Computed values

- CaLaAu2Sb2 (space group P63/mmc, no. 194): r²SCAN+rVV10 conventional cell volume 313.6 Å³, number of formula units Z 2
- NiSiTe (space group R-3m, no. 166): DFT-r2SCAN conventional cell volume (hexagonal axes, Z = 6) 336.8 Å³
- Hf2GaN (space group P63/mmc, no. 194): DFT-r2SCAN conventional cell volume (Z = 2) 123.0 Å³, volume per atom 15.37 Å³
- Sr3Ru2Sn7 (space group Cmmm, no. 65): DFT-r2SCAN conventional cell volume 641.8 Å³, number of atoms in the cell 24, volume per atom 26.74 Å³